First-principles data

Compound; Symmetry; Functional; Convex hull distance ΔE_hull [meV per atom]; Energy of cohesion [eV per atom]; N(E_F) [per eV per atom]; Bare Sommerfeld coefficient [mJ/(mol K²)]; Density [g/cm3]
Ti3AlN; Cmcm; r2SCAN; 0.0; 5.57; 0.55; 6.50; 4.44
ScTiCu; P4/nmm; r2SCAN; 82; 4.30; 1.16; 8.22; 4.99